Formula  Symmetry  Case  Method  Remark  Result
Al₄CoLa  No. 51  -  r²SCAN + SOC  The undoped crystal's own electrons and holes change the coefficient by 10 μV/K or more up to 10²⁰ per cm³ at 300 K, up to 10²¹ at 600 K and up to 10²¹ at 900 K, and the second set's often at heavier doping and lower temperature too. Those values, of which some even have their sign reversed, hang on the overlap, and on giving electrons and holes the same relaxation time. HSE06 gives these bands no gap  S_undoped(300 K) -5 μV/K; S_undoped(600 K) -9 μV/K; S_undoped(900 K) -8 μV/K
amorphous indium tin oxide (In₀.₆₂Sn₀.₃₈O₁.₆₉)  -  -  r²SCAN+rVV10  a learned potential made the glass  harmonic cV at 100 K 0.161 J/g·K; harmonic cV at 150 K 0.235 J/g·K; harmonic cV at 200 K 0.292 J/g·K; harmonic cV at 250 K 0.334 J/g·K; harmonic cV at 300 K 0.364 J/g·K; harmonic cV at 400 K 0.402 J/g·K
GaMnBa₂S₅  No. 36  -  r²SCAN+rVV10  -  Ga 4p orbital occupancy per atom 1.7; S 3p orbital occupancy per atom 5.0; S 3p-band center vs. VBM (occupied states) -2.55 eV
GaZnU  No. 194  -  DFT-HSE06  -  magnetic moment per atom 1.0 Bohr magnetons per atom
Ga₁₂FeTb₄  No. 229  -  DFT-r2SCAN  -  modulus of rigidity (G) 55.6 GPa; elastic modulus (E) 137 GPa; Poisson coefficient 0.23; ρ 8.11 g/cc; K 83.5 GPa; AU 0.00
RbLa2Mn2O7  I4/mmm  -  r²SCAN+U  -  average volume per atom 13 Å3/atom
Bi₂GeO₅  No. 15  -  DFT-r2SCAN  -  high-frequency dielectric constant 4.79; lattice contribution to the static dielectric constant 35.3; index of refraction (n) 2.19; refractive index anisotropy (Δn) 0.064; below-bandgap Fresnel reflectance 0.139; αel 16.8 Å³ per formula unit
rock-salt lead sulfide  -  -  HSE06 + SOC  -  σ/τ (undoped, 300 K) 0.0060 ×10¹⁸ per Ω m s; σ/τ (undoped, 600 K) 0.27 ×10¹⁸ per Ω m s; σ/τ (undoped, 900 K) 1.2 ×10¹⁸ per Ω m s
CaB2C2  I4/mcm  -  DFT-HSE06  -  a-axis lattice thermal conductivity at 300 K (BTE, HSE06) 47.13 W/(m·K); bb component of the lattice thermal conductivity tensor at 300 K (BTE with HSE06 force constants) 47.13 W/(m·K); c-axis κl at T = 300 K obtained by solving the BTE at the HSE06 level 14.17 W/(m·K); HSE06 BTE mean free path Λ50 at 50% thermal conductivity accumulation at 300 K 28.0 nm; isotopically pure mean κL at 300 K (HSE06, BTE) 40.43 W/(m·K); four-phonon scattering fraction for heat-carrying phonons at 300 K (BTE, HSE06) 7.6 %
ZrV₂MnO₆  No. 146  neutral Zr antisite on the Mn site (Zr_Mn), 40-atom cell  DFT-PBEsol  -  net spin magnetization integrated over the cell 3 Bohr magnetons; largest atomic spin magnetic moment 3.934 Bohr magnetons
Tm₃NdS₆  No. 11  -  DFT-r2SCAN  -  compression modulus 81 GPa
ZrCuTe₂  No. 11  -  r²SCAN+rVV10  -  average volume per atom 25 Å3/atom
GaMn₄V₂Ti  No. 139  double counting: fixed, kelvin: 600  PBEsol+DMFT at 600 K with a fixed double counting, paramagnetic  -  DMFT spectral gap in the paramagnetic state 0.0 eV; DFT+DMFT mass enhancement factor 2.00; electronic specific heat coefficient γ per formula unit from dynamical mean-field theory 73.3 mJ/(mol K²); max. long-lived local moment mz (DMFT, PM phase) 0.90 Bohr magnetons; maximum instantaneous local moment along a single axis (DMFT) 2.17 Bohr magnetons
RbK2F3  Immm  -  HISS  -  calculated energy band gap 8.2 eV
Ga₃BP₄  No. 121  -  PBEsol+D3(BJ)  -  hole effective mass (harmonic mean over directions) 0.254 mₑ
In₃Ni  No. 136  -  GAM  -  calculated energy band gap 0.0 eV